PET-MAD-S 1.6 (machine-learned potential) run on monoclinic Sc2GaAl3N6 (space group Cm) finished: cell volume = 285.6 Å³, number of formula units Z = 2
PET-MAD-S 1.6 (machine-learned potential) run on rhombohedral Ga8PAs4Sb3 (space group R3m) finished: volume of the unit cell (hexagonal axes, 48 atoms) = 1187 Å³
vdW-DF3-opt2 run on triclinic Ta2AgBr12 (space group P-1) finished: conventional cell volume (Z = 1) = 440.2 Å³, volume per atom = 29.35 Å³
GFN1-xTB (tight binding) run on tetragonal Ga5P4As (space group I-4m2) finished: cell volume V = 455.4 Å³, number of formula units Z = 2
PBEsol run on tetragonal K2CdPbO4 (space group I-42m) finished: unit cell volume (16 atoms) = 310.4 Å³
WC run on parascandolaite (KMgF3) finished: cell volume (5 atoms) = 63.65 Å³, volume per atom = 12.73 Å³
r2SCAN+U run on MnSiO3 (space group I41/a) finished: conventional cell volume = 1616 Å³, number of formula units Z = 32
HSE06 run on trigonal Hf2Ta2CN3 (space group P3m1) finished: unit cell volume (Z = 1) = 89.27 Å³
MS1 run on CrPt5 (space group P4/mmm) (remark: doubtful) finished: cell volume (6 atoms) = 85.94 Å³, volume per atom = 14.32 Å³
PET-OMat-S (machine-learned potential) run on Zr4Cu6AlGa (space group Fmm2) finished: unit cell volume (48 atoms) = 767.5 Å³
HSE06 run on BeCdSn2P4 (space group I-4) finished: volume of the conventional unit cell = 358.9 Å³, number of atoms in the cell = 16
LDA run on hexagonal LiBC (space group P-6m2) finished: volume of the conventional unit cell = 21.99 Å³, number of formula units Z = 1